Calculated properties

Formula  Method  Remark  Result
hexagonal CdS (11-20) on top of InSb (110)  r2SCAN+rVV10  -  work of separation (WoS) 0.337 J/m^2; shortest interatomic distance across the interface 2.52 Å; interface dipole (ID) 0.376 eV
Al-terminated Ti3AlC2 (0001)–Bi (0001) interface  r2SCAN+rVV10  -  interfacial cleavage energy 0.830 J/m^2; W_adh (upper limit 2 × metal surface energy) 0.622 J/m^2; wetting angle 0 °; interface distance d_int 2.56 Å
Cmc21 Zn2PN3(100) on R3m InGaZnO4(11-20)  r2SCAN+rVV10  -  work of separation (WoS) 1.16 J/m^2; shortest interatomic distance across the interface 2.01 Å; interface dipole (ID) -0.169 eV
Zr2InN (0001) on top of Bi2Se3 (0001)  r2SCAN+rVV10  this method failed a lab check: work of separation  work of separation (WoS) 2.93 J/m^2
Ta (111) on top of cubic HfO2 (111)  r2SCAN+rVV10  this method failed a lab check: work of separation  work of separation (WoS) 2.06 J/m^2
ZrSi2 (021) on top of Tm (10-10)  r2SCAN+rVV10  -  work of separation (WoS) 3.35 J/m^2; shortest interatomic distance across the interface 2.76 Å; contact potential difference Φ(film) − Φ(substrate) 1.25 eV
NdZn (110) on top of AgScSe2 (10-12)  r2SCAN+rVV10  this method failed a lab check: work of separation  work of separation (WoS) 1.77 J/m^2
YGe (010) on top of Cu (111)  r2SCAN+rVV10  -  work of separation (WoS) 2.65 J/m^2; shortest interatomic distance across the interface 2.44 Å; contact potential difference Φ(film) − Φ(substrate) -0.697 eV
LuMg (110) on top of Li3P (0001)  r2SCAN+rVV10  this method failed a lab check: work of separation  work of separation (WoS) 0.82 J/m^2
RbH (100) on top of Si (110), fit 2  r2SCAN+rVV10  -  work of separation (WoS) 0.228 J/m^2; shortest interatomic distance across the interface 3.43 Å; interface dipole (ID) -1.61 eV
Al (111) on top of Xe (111)  r2SCAN+rVV10  this method failed a lab check: work of separation  work of separation (WoS) 0.175 J/m^2
Rb2HgO2 (001) on top of AlGaAs2 (001) [zincblende (100)]  r2SCAN+rVV10  -  work of separation (WoS) 0.64 J/m^2; shortest interatomic distance across the interface 1.98 Å; interface dipole (ID) -4.43 eV
SiC (111)B [F-43m] on top of hexagonal GaN (10-10)  r2SCAN+rVV10  -  work of separation (WoS) 3.13 J/m^2; shortest interatomic distance across the interface 1.61 Å
BeAl2O4 (100)–Ru (0001) interface  r2SCAN+rVV10  this method failed a lab check: a work of adhesion's change between two substrates  interfacial cleavage energy 1.74 J/m^2; W_adh (upper limit 2 × metal surface energy) 1.74 J/m^2; wetting angle 118 °
P2/c GdTaO4(11-1) on I4/mmm Sr4As2O(001)  r2SCAN+rVV10  -  work of separation (WoS) 0.71 J/m^2; shortest interatomic distance across the interface 2.36 Å; interface dipole (ID) 0.50 eV
F-43m LiAlSi(110) on I-42d CuInSe2(110)  r2SCAN+rVV10  -  work of separation (WoS) 1.60 J/m^2; shortest interatomic distance across the interface 2.31 Å; interface dipole (ID) -0.592 eV
SrIn2P2 (0001) on top of RbYS2 (0001), fit 2  r2SCAN+rVV10  -  work of separation (WoS) 0.245 J/m^2; shortest interatomic distance across the interface 3.80 Å; interface dipole (ID) 2.42 eV
BaF2 (111) on top of CuPN2 (100)  r2SCAN+rVV10  -  work of separation (WoS) 0.605 J/m^2; shortest interatomic distance across the interface 1.96 Å; interface dipole (ID) -1.13 eV
Ge (111) on top of Bi2O2Te (101)  r2SCAN+rVV10  -  work of separation (WoS) 1.01 J/m^2; shortest interatomic distance across the interface 1.82 Å
ZnSiO3 (110) on top of SrZnF4 (101)  r2SCAN+rVV10  -  work of separation (WoS) 1.21 J/m^2; shortest interatomic distance across the interface 1.88 Å; interface dipole (ID) 1.72 eV
MoSi2 (110) on top of Pr2O2S (0001)  r2SCAN+rVV10  this method failed a lab check: work of separation  work of separation (WoS) 1.28 J/m^2
SnSe (010) [Cmcm] on top of KLaS2 (10-14)  r2SCAN+rVV10  -  work of separation (WoS) 0.53 J/m^2; shortest interatomic distance across the interface 2.93 Å; interface dipole (ID) 0.99 eV
F-43m CdTe(110) on Cmc21 BaMgF4(010)  r2SCAN+rVV10  -  work of separation (WoS) 0.177 J/m^2; shortest interatomic distance across the interface 2.58 Å; interface dipole (ID) 0.173 eV
Co2Al9 (101) on top of AlGaAs2 (100) [zincblende (110)]  r2SCAN+rVV10  this method failed a lab check: work of separation  work of separation (WoS) 1.38 J/m^2
CoGe2 (110) on top of ZnO (10-10)  r2SCAN+rVV10  this method failed a lab check: work of separation  work of separation (WoS) 1.40 J/m^2